{"compound": "(110)-oriented ordered In0.5Ga0.5P surface", "space_group": "Pmc21", "system": "10.3 Å thick film", "method": "HSE", "surface ionisation energy [eV]": 5.62}
{"compound": "(010)-oriented La5Gd3O12 surface", "space_group": "P1", "system": "GdO3 termination above La, from the bulk band edges", "method": "HSE", "surface ionisation energy [eV]": 5.19}
{"compound": "(100)-oriented ordered Mg0.75Cd0.25Te surface", "space_group": "P-43m", "system": "a half layer of Mg termination above 2 Te, from the bulk band edges", "method": "r2SCAN+rVV10", "surface ionisation energy [eV]": 6.98}
{"compound": "(112)-oriented scheelite-type LiScF4 surface", "system": "F termination above F and F, from the bulk band edges", "method": "r²SCAN", "surface ionisation energy [eV]": 9.60}
{"compound": "(010)-oriented BaSn2S5 surface", "space_group": "Pccn", "system": "S termination above Sn, from the bulk band edges", "method": "HSE", "surface ionisation energy [eV]": 6.73}
{"compound": "(01-2)-oriented Pd(AsF6)2 surface", "space_group": "P-1", "system": "2 F termination above 4 F, from the bulk band edges", "method": "HSE", "surface ionisation energy [eV]": 11.21}
{"compound": "(11-20)-oriented CsInBiH surface", "space_group": "P3m1", "system": "9.5 Å thick film", "method": "LAK", "surface ionisation energy [eV]": 3.68}
{"compound": "(11-1)-oriented FeO surface", "space_group": "C2/c", "system": "O termination above 2 Fe, from the bulk band edges", "method": "HSE", "surface ionisation energy [eV]": 5.94}
{"compound": "(11-20)-oriented ordered Cd0.8Hg0.2Se surface", "space_group": "R3m", "system": "6.5 Å thick film", "method": "r²SCAN", "surface ionisation energy [eV]": 5.78}
{"compound": "(101)-oriented CuAlTeS surface", "space_group": "I212121", "system": "Te termination above Al, from the bulk band edges", "method": "r²SCAN", "surface ionisation energy [eV]": 5.10}
{"compound": "(100)-oriented As2S5 surface", "space_group": "Fdd2", "system": "AsS termination above S, from the bulk band edges", "method": "HSE", "surface ionisation energy [eV]": 7.04}
{"compound": "(111)-oriented CsZn2HP2O8 surface", "space_group": "Cmce", "system": "a half layer of Cs termination above 2 O, from the bulk band edges", "method": "HSE", "surface ionisation energy [eV]": 7.42}